Simulation summary

With r2SCAN, we obtain for Ti7S12 (P-1) a unit cell volume of 705.3 Å³ and a number of atoms in the cell of 38.

Calculations on orthorhombic InGeP (Imm2) with r2SCAN yield a unit cell volume of 297.1 Å³ and a number of formula units Z of 4.

With r2SCAN, we obtain for ZnGa2S4 (I-42d) a cell volume V of 576.8 Å³ and a number of atoms in the cell of 28.

With r2SCAN+rVV10, we obtain for triclinic C₈H₂₀N₆NiS₂ (P-1) a conventional cell volume of 323.4 Å³ and a number of atoms in the cell of 37.

Calculations on CuAu-I AlGaAs₂ with LDA yield a volume of the conventional unit cell (4 atoms) of 88.62 Å³ and a volume per atom of 22.15 Å³.

With r2SCAN+rVV10, we obtain for monoclinic InKI₂Br₂ (Cc) a unit cell volume of 982.8 Å³, a number of formula units Z of 4 and a volume per atom of 40.95 Å³.

Calculations on rhombohedral CsSmSe₂ (R-3m) with SCAN+rVV10 yield a unit cell volume (hexagonal axes) of 405.8 Å³ and a number of formula units Z of 3.

Calculations on orthorhombic Te₂SeO₇ (Pmn2₁) with r2SCAN+rVV10 yield a conventional cell volume of 301.4 Å³, a number of formula units Z of 2 and a volume per atom of 15.07 Å³.

With r2SCAN+rVV10, we obtain for orthorhombic CuNaS (Pnma) a unit cell volume of 260.3 Å³ and a number of atoms in the cell of 12.

Calculations on hexagonal ReMoSe₄ (P-6m2) with rev-vdW-DF2 yield a unit-cell volume of 121.6 Å³, a number of atoms in the cell of 6 and a volume per atom of 20.26 Å³.

Calculations on rhombohedral MoV₃Ta₂ (R-3m) with PBEsol yield a unit-cell volume (hexagonal axes) of 272.3 Å³ and a number of atoms in the cell of 18.

Calculations on cubic Ir₂MgSc (Fm-3m) with r2SCAN yield a unit-cell volume (16 atoms) of 250.6 Å³.